amorphous Si–Al–Ti–Mg–O (23.2 at.% Si, 6.7 at.% Al, 3.2 at.% Ti, 2.1 at.% Mg and 64.9 at.% O)
functional: HSE06
remark: a learned potential made the glass
calculated gap with tail states: 4.600 eV

amorphous Al–Si–Ta–O (24.1 at.% Al, 11.1 at.% Si, 1.9 at.% Ta and 63 at.% O)
functional: HSE06
remark: a learned potential made the glass
calculated gap with tail states: 5.443 eV

amorphous Si–Sc–Y–Al–O (20.5 at.% Si, 10.4 at.% Sc, 2.9 at.% Y, 2.2 at.% Al and 64.1 at.% O)
functional: HSE06
remark: a learned potential made the glass
calculated gap with tail states: 5.667 eV